IrKAsO6 [P312] | DFT (r2SCAN) | mean electron effective mass 1.80 m_e